Computed values

With r2SCAN+DMFT at 600 K with a fixed double counting, paramagnetic, we obtain for RuTa2W (Fm-3m) a paramagnet's gap by DMFT of 0.0 eV, a mass enhancement by DMFT of 1.02 and a lasting local moment by DMFT of 0.03 μB.
With PBEsol+DMFT at 600 K with a fixed double counting, paramagnetic, we obtain for NaNbTe2 (R-3m) (double counting: fixed, bands: pbesol, kelvin: 600) a paramagnet's gap by DMFT of 0.0 eV, a mass enhancement by DMFT of 1.50, an electronic heat capacity coefficient γ by DMFT, per formula unit of 6.3 mJ/(mol K²), a paramagnet's largest lasting local moment along one axis by DMFT of 0.70 μB and a largest instantaneous local moment along one axis by DMFT of 1.98 μB.